First-principles data

With DFT (r2SCAN), we obtain for the W$_3$Re(221) surface (space group Pm$\bar{3}$n) a WF of 4.50 eV.
Calculations on Sr$_3$MgGa (space group Cmcm) with DFT (r2SCAN) yield a 4d-projected local density of states at the Fermi level per eV per strontium atom of 0.62, a 4s-projected local density of states at the Fermi level per eV per gallium atom of 0.019 and a 4p-projected local density of states at the Fermi level per eV per gallium atom of 0.94.
Calculations on a dilute Sc dopant in Cu$_3$Sn (space group P6$_3$/mmc) with DFT (r2SCAN) (remark: it replaces Sn) yield a ΔH$_{sol}$ at saturation of 1.25 eV and a solute relaxation volume of 0.4 Å³ per solute atom.
Calculations on FrK$_2$At$_3$ (space group P$\bar{3}$m1) with r²SCAN+rVV10 yield a DOS effective mass m$_d$* of the conduction band of 0.28 m_e, an effective density of states in the conduction band at room temperature of 3.6e+18 per cm³, an energy difference between the first and second conduction bands of 1.36 eV, a hole mass of 2.4 m_e, a density-of-states mass m$_d$* for holes of 2.6 m_e and an effective density of states in the valence band at room temperature of 1e+20 per cm³.